DFT results

With DFT (r2SCAN), we obtain for NaAlS2 (R-3m) a density of 2.65 g/cm³, an energy above competing phases of 41 meV/atom and a cohesive energy of 4.02 eV/atom.

As measured, LiYO2 (phase not stated) has a density of 4.12 g/cm³. Calculations on tetragonal LiYO2 with r2SCAN+rVV10 yield a density of 4.21 g/cm³, an energy above competing phases of 31 meV/atom and a cohesive energy of 6.09 eV/atom.

Calculations on KMg2In4 (P4/mmm) with DFT (r2SCAN) yield a density of 4.38 g/cm³, an energy above competing phases of 84 meV/atom, a cohesive energy of 2.12 eV/atom and a states at Fermi level of 0.39 per eV per atom.

Calculations on NiReSbO6 (P42nm, tetragonal) with DFT (r2SCAN) yield a density of 7.81 g/cm³, a cohesive energy of 5.04 eV/atom and a states at Fermi level of 0.054 per eV per atom.

Calculations on intermetallic Sr2LaNi (Cmcm, orthorhombic) with DFT (r2SCAN) yield a density of 4.03 g/cm³ and a cohesive energy of 3.14 eV/atom.

With r2SCAN+U, we obtain for BaLu2NiO5 (Immm) a density of 8.76 g/cm³ and an energy above competing phases of 17 meV/atom.

With DFT (r2SCAN), we obtain for intermetallic EuMgGa (Pnma, orthorhombic) a density of 5.38 g/cm³, an energy above competing phases of -26 meV/atom, a cohesive energy of 2.65 eV/atom and a states at Fermi level of 0.84 per eV per atom.

With DFT (r2SCAN), we obtain for LuIrZnSn (F-43m) a density of 12.68 g/cm³, a cohesive energy of 4.49 eV/atom and a states at Fermi level of 0.391 per eV per atom.

Calculations on Sr2NiIrO6 (strontium nickel iridium oxide) (R-3, rhombohedral) with r2SCAN+U yield a density of 7.12 g/cm³ and an energy above competing phases of -39 meV/atom.

With DFT (PBE), we obtain for intermetallic La2MgAl3 (R-3m, rhombohedral) a density of 4.49 g/cm³, an energy above competing phases of 0 meV/atom, a cohesive energy of 3.78 eV/atom and a states at Fermi level of 0.55 per eV per atom.

With DFT (r2SCAN), we obtain for SrBi2O3(TeO3) (Cmc21, orthorhombic) a density of 7.55 g/cm³, an energy above competing phases of 23 meV/atom and a cohesive energy of 4.24 eV/atom.

Calculations on CdHSI (Pmn21, orthorhombic) with optB86b-vdW yield a density of 4.79 g/cm³ and an energy above competing phases of 11 meV/atom.

With DFT (r2SCAN), we obtain for intermetallic YCuAl (Cmcm, orthorhombic) a density of 5.41 g/cm³, an energy above competing phases of 79 meV/atom, a cohesive energy of 4.28 eV/atom and a states at Fermi level of 0.59 per eV per atom.

Calculations on GaMo3Te3 (gallium molybdenum telluride) (P63/m, hexagonal) with DFT (r2SCAN) yield a density of 7.07 g/cm³, an energy above competing phases of 81 meV/atom and a cohesive energy of 4.01 eV/atom.

Calculations on ZnICl (Cmc21, orthorhombic) with DFT (r2SCAN) yield a density of 3.81 g/cm³, an energy above competing phases of 0 meV/atom and a cohesive energy of 2.39 eV/atom.

Calculations on LiBa2Sb (lithium barium antimonide) (Fm-3m, cubic) with r2SCAN+rVV10 yield a density of 4.54 g/cm³, an energy above competing phases of 153 meV/atom, a cohesive energy of 2.92 eV/atom and a states at Fermi level of 0.38 per eV per atom.

With r2SCAN+U, we obtain for Mn7O8 (manganese oxide) (Fm-3m, cubic) a density of 5.01 g/cm³ and an energy above competing phases of 37 meV/atom.

With DFT (r2SCAN), we obtain for Rb3GaP2 (rubidium gallium phosphide) (Immm, orthorhombic) a density of 3.01 g/cm³ and a cohesive energy of 2.51 eV/atom.

With DFT (r2SCAN), we obtain for CsPdF4 (cesium palladium fluoride) (Imma, orthorhombic) a density of 4.98 g/cm³, an energy above competing phases of 32 meV/atom and a cohesive energy of 3.47 eV/atom.

Calculations on Li2OsNbO6 (lithium osmium niobium oxide) (R-3, rhombohedral) with DFT (r2SCAN) yield a density of 5.97 g/cm³, an energy above competing phases of 48 meV/atom and a cohesive energy of 5.58 eV/atom.

Calculations on Li2HgO2 (I4/mmm) with DFT (r2SCAN) yield a density of 5.86 g/cm³, an energy above competing phases of -128 meV/atom and a cohesive energy of 3.34 eV/atom.

Calculations on Sr2MnAlO5 (Ima2) with r2SCAN+U yield a density of 4.75 g/cm³ and an energy above competing phases of 1 meV/atom.

Calculations on PN2H (P212121, orthorhombic) with DFT (r2SCAN) yield a density of 2.57 g/cm³ and a cohesive energy of 4.30 eV/atom.

Calculations on Cs3NaSe (cesium sodium selenide) (Pm-3m, cubic) with DFT (PBE) yield a density of 2.34 g/cm³ and a cohesive energy of 1.75 eV/atom.